1. Sr2Pt3GaGe4 (P-4m2): r²SCAN DOS at the Fermi level (SOC included) 0.38 per eV per atom
2. CsInCl4 (I41/a): r²SCAN+rVV10 cesium electric field gradient (Vzz) 0.182 ×10²¹ V/m², EFG asymmetry parameter η at the Cs site 0.00, abs(CQ) for Cs 0.015 MHz, highest Cs NQR frequency 0.003 MHz, indium electric field gradient (Vzz) 1.61 ×10²¹ V/m², EFG asymmetry parameter η at the In site 0.00
3. ordered AlP0.6As0.4, thin (010)-oriented layer, about 8 Å thick ({110} on the underlying cubic axes): r²SCAN E_vac − E_VBM 5.85 eV
4. NiSbS (P21/c): r²SCAN free-carrier plasma frequency 2.51 eV, RMS Fermi velocity 3.32 ×10⁵ m/s, λ × ρ0 28.4 ×10⁻¹⁶ Ω m², min. plasma freq. 2.12 eV, ωp,max 2.81 eV, resistivity–mean free path product along the best axis 23.9 ×10⁻¹⁶ Ω m²
5. Be5CN2 (R-3m): HSE calculated direct band gap 3.03 eV
6. BaGa2GeSe6 (P1), free carriers (electrons): r²SCAN with spin–orbit coupling absolute Seebeck coefficient S(T = 600 K) at doping level N = 1e+18 cm⁻³ -679 μV/K, absolute Seebeck coefficient S(T = 600 K) at doping level N = 1e+19 cm⁻³ -481 μV/K, absolute Seebeck coefficient S(T = 600 K) at doping level N = 1e+20 cm⁻³ -284 μV/K, absolute Seebeck coefficient S(T = 600 K) at doping level N = 1e+21 cm⁻³ -102 μV/K
7. TlP5 (Pmc21): r²SCAN (remark: signs depend on the cell's orientation) nonlinear optical coefficient d32 -79.6 pm/V, nonlinear optical coefficient d33 27.9 pm/V, nonlinear optical coefficient d31 2.46 pm/V
8. monoclinic NdAl3(BO3)4 (C2/c): r²SCAN elastic stiffness C11 264 GPa, elastic stiffness C12 181 GPa, elastic stiffness C13 142 GPa, elastic stiffness C22 406 GPa, elastic stiffness C23 132 GPa, elastic stiffness C33 292 GPa
9. Ti2Rh (I4/mmm), (110) surface, ending in Ti2Rh over Ti2Rh: r²SCAN azimuthally averaged tensile surface stress 1.7 N/m
10. Mo2O5 (I-4), (120) surface: r²SCAN surface energy γ 0.80 J m-2
11. CrSb2S6 (C2/m): r²SCAN+rVV10 √⟨u²⟩ per Cartesian component for Cr at 298 K 0.084 Å, √⟨u²⟩ per Cartesian component for Sb at 298 K 0.094 Å, √⟨u²⟩ per Cartesian component for S at 298 K 0.099 Å
12. GeBrF (P21/m): r²SCAN+rVV10 shifted to the HSE06 gap n(589 nm) for E ⊥ bc 1.94, refractive index at 589 nm for light polarized along b 2.14, refractive index n in the crystallographic c direction at λ = 589 nm 2.47